DFT results

[r2SCAN+rVV10 and r2SCAN] ZnIn3AsTe4 [P1]: frequency of the most intense IR-active phonon = 159 cm-1, integrated molar absorption coefficient of the strongest IR band = 197 km/mol, sum of infrared (IR) band intensities = 1324 km/mol, highest LO frequency of the IR-active modes = 230 cm-1
[the Bethe-Salpeter equation (on r2SCAN's bands)] CaMg2N2 [P-3m1], gap: G0W0: BSE binding energy of the lowest singlet exciton = 0.124 eV, splitting between the lowest singlet and the lowest bright exciton = 0.000 meV, splitting between the lowest singlet and the first non-dark singlet = 0.000 meV